Simulation summary

Sr$_{2}$Sb$_{3}$AsP$_{2}$ in P1, No. 1
functional: HSE06
unit-cell volume (8 atoms): 229.1 Å³
volume per atom: 28.64 Å³

AlCuTe$_{2}$ in I$\bar{4}$2d, No. 122
functional: r²SCAN+rVV10
unit-cell volume: 432.5 Å³
number of formula units Z: 4
volume per atom: 27.03 Å³

NaCl-type ScS
functional: r2SCAN
unit-cell volume (Z = 4): 141.3 Å³
volume per atom: 17.66 Å³

Ca2Au3In4Si2 in Cmmm
functional: r2SCAN
unit-cell volume: 500.7 Å³
number of atoms in the cell: 22

Pd$_{6}$B in P2/c, No. 13
functional: r2SCAN
unit-cell volume: 196.0 Å³
number of atoms in the cell: 14
volume per atom: 14.00 Å³

HgTlCl$_{3}$ in Pnma, No. 62
functional: PBE
remark: it relaxed far from the starting structure
unit-cell volume: 656.8 Å³
number of atoms in the cell: 20
volume per atom: 32.84 Å³

Mo$_{4}$TiNb in Cmm2, No. 35
functional: PET-OMAD-S (machine-learned potential)
unit-cell volume: 188.0 Å³
number of formula units Z: 2

L12 Al$_{3}$Lu
functional: SevenNet-0 (machine-learned potential)
unit-cell volume: 74.43 Å³
number of atoms in the cell: 4

MgCaGe in P$\bar{6}$2m, No. 189
functional: PBEsol
unit-cell volume (Z = 3): 203.2 Å³

wurtzite GaAs in P63mc
functional: r2SCAN
unit-cell volume (Z = 2): 91.00 Å³

Sc$_{4}$SiS$_{2}$ in Cmcm, No. 63
functional: r2SCAN
unit-cell volume (Z = 4): 539.8 Å³

Ti$_{3}$HfP$_{2}$ in I4mm, No. 107
functional: BLYP
unit-cell volume: 193.9 Å³
number of formula units Z: 2

Cs2W3O9(TeO3) in P63
functional: B3LYP
unit-cell volume: 618.1 Å³
number of atoms in the cell: 36

BaCa2MgSnSiO8 in P3
functional: MACE-MPA-0 (machine-learned potential)
unit-cell volume (Z = 1): 196.1 Å³

BiCu$_{2}$LaBa$_{2}$O$_{7}$ in Pmm2, No. 25
functional: PBEsol
unit-cell volume: 193.0 Å³
number of atoms in the cell: 13

Co$_{4}$Pt$_{7}$ in P$\bar{1}$, No. 2
functional: r2SCAN
unit-cell volume (Z = 1): 154.7 Å³

beta-BiKS$_{2}$
functional: r²SCAN+rVV10
unit-cell volume (hexagonal axes, Z = 3): 321.7 Å³

BiHg$_{2}$Br in R$\bar{3}$m, No. 166
functional: PBE+D3(BJ)
unit-cell volume (hexagonal axes, 12 atoms): 354.5 Å³

SnZr$_{3}$O$_{8}$ in P$\bar{4}$3m, No. 215
functional: HSE06
unit-cell volume (12 atoms): 133.4 Å³

ScAuSi in P-6m2
functional: r²SCAN+rVV10
unit-cell volume (6 atoms): 104.9 Å³

WMoSTe3 in Imm2
functional: LDA
unit-cell volume: 546.2 Å³
number of formula units Z: 4

Al$_{4}$YLa in F$\bar{4}$3m, No. 216
functional: r2SCAN
unit-cell volume (24 atoms): 512.9 Å³
volume per atom: 21.37 Å³

Zn$_{2}$MgCl$_{6}$ in C2/m, No. 12
functional: rVV10
unit-cell volume (18 atoms): 393.8 Å³

Rh$_{2}$CrZr in Pmmm, No. 47
functional: r2SCAN
unit-cell volume: 62.81 Å³
number of atoms in the cell: 4
volume per atom: 15.70 Å³

GaAgU in P6$_{3}$/mmc, No. 194
functional: r2SCAN
unit-cell volume: 119.3 Å³
number of atoms in the cell: 6

Dion–Jacobson NbTi$_{2}$La$_{2}$CsO$_{10}$
functional: PBE
unit-cell volume (Z = 1): 243.5 Å³

IrCo3GeSi3 in R3
functional: PBE
unit-cell volume (hexagonal axes): 288.7 Å³
number of formula units Z: 3

tetragonal ZrO$_{2}$
functional: MACE-MPA-0 (machine-learned potential)
unit-cell volume: 70.57 Å³
number of formula units Z: 2

FeTa$_{6}$Sb$_{2}$ in P$\bar{6}$2m, No. 189
functional: r²SCAN-L
unit-cell volume: 162.3 Å³
number of formula units Z: 1
volume per atom: 18.04 Å³

La2Pd3CuAl4 in P-4m2
functional: PBEsol
unit-cell volume: 190.7 Å³
number of formula units Z: 1

Zr$_{2}$CaSrO$_{6}$ in P4/mmm, No. 123
functional: MACE-MPA-0+D3(BJ) (machine-learned potential)
unit-cell volume (10 atoms): 143.6 Å³

Ag6Cu in R-3
functional: r²SCAN+rVV10
unit-cell volume (hexagonal axes): 340.1 Å³
number of atoms in the cell: 21